First-principles data

compound & space group & functional & remark & result \\
\hline
TcCl2F5 & P-1, #2 & r2SCAN+rVV10 & - & energy above the ground-state hull 31 meV/atom; E_coh 3.43 eV per atom; crystallographic density D_x 2.92 g/cc \\
CaMgIr & Pnma, #62 & r2SCAN & metallic, and in good metals electrons carry most of the heat & Pugh ratio (K/G) 2.03; v_l 4.22 km s⁻¹; S-wave velocity V_S 2.30 km s⁻¹; v_m 2.57 km s⁻¹; Debye temperature 278 K; minimum lattice contribution to the thermal conductivity 0.65 W/m-K \\
LaSnO2Br & I4mm, #107 & TASK & - & conduction-band effective mass 0.53 m_0 \\
ThNi2(10-10)/RbNdSe2(10-11) & - & r2SCAN+rVV10 & - & smallest cross-interface atomic separation 2.33 Å; interface dipole potential 2.13 eV \\